Ti3TaN4 in I4/mmm by r2SCAN → volume of the conventional unit cell 156.6 Å³, number of atoms in the cell 16
B2AsBi in P-4m2 by PBEsol → volume of the conventional unit cell 66.58 Å³, number of formula units Z 1, volume per atom 16.64 Å³
Ta5Mo in P2/m by r2SCAN → volume of the conventional unit cell 105.6 Å³, number of atoms in the cell 6
TiCuAl5 in P4/mmm by SCAN → volume of the conventional unit cell 108.3 Å³, number of atoms in the cell 7, volume per atom 15.48 Å³
bridgmanite (MgSiO3) by SevenNet-0 (machine-learned potential) → volume of the conventional unit cell (20 atoms) 167.6 Å³
Ca2LaYIr2Zn2 in C2 by r2SCAN → volume of the conventional unit cell (Z = 4) 759.2 Å³, volume per atom 23.72 Å³
WS3 in P-421m by PBE+D3(BJ) → volume of the conventional unit cell (Z = 4) 479.2 Å³, volume per atom 29.95 Å³
Mn2Hf3S8 in C2/m by r2SCAN → volume of the conventional unit cell 557.7 Å³, number of formula units Z 2